* CsLi3Ta4Se12 (No. 204): MACE-MPA-0 (machine-learned potential) cell volume (40 atoms) 949.4 Å³, volume per atom 23.74 Å³
* Zn7Rh2 (No. 162): r²SCAN cell volume 124.9 Å³, number of atoms in the cell 9